First-principles data

Within r²SCAN+rVV10, Rb₂PaBr₂Cl₄ (#139) is found to have a nearest-neighbour Pa–Cl distance of 2.62 angstrom, a nearest-neighbour Pa–Br distance of 2.80 angstrom and a nearest-neighbour Rb–Br distance of 3.69 angstrom.

C₁₅H₁₀CsNO₄ (#4) was studied in r²SCAN+rVV10, where its bulk modulus K equals 16 GPa.

Na₄U₃MoN₈ (#166) was studied in r²SCAN, where its N 2p electron count per atom (filled states) equals 3.9 and its band center ε_2p − E_VBM of occupied N states equals -3.26 eV.

Within r²SCAN+rVV10 shifted to the HSE06 gap, Cs5I4Cl (Immm) is found to have a refractive index n (λ → ∞) of 1.68, an ion-clamped dielectric constant of 2.83, a 589 nm refractive index of 1.72, an optical birefringence (λ → ∞) of 0.005, a birefringence at 589 nm of 0.005 and a V_d of 29.

Within r²SCAN, Zr₄ZnAlC₂ (#187) is found to have a reflectance dip wavelength of 560 nm and a dip reflectance of 36 %.

Within CHGNet 0.3.0+D3(BJ) (machine-learned potential), Y₂Ge₂O₇ (#12) (+1% biaxial strain in the (001) plane) (remark: without LO-TO splitting) is found to have a maximum zone-center phonon frequency (no LO-TO splitting) of 876 cm-1.

Within GFN1-xTB (tight binding), In6P5Sb (P3m1) is found to have a V/N of 27.7 Å3/atom.

TlZrF₅ (#14) was studied in r²SCAN (remark: without LO-TO splitting), where its maximum zone-center phonon frequency (no LO-TO splitting) equals 615 cm-1.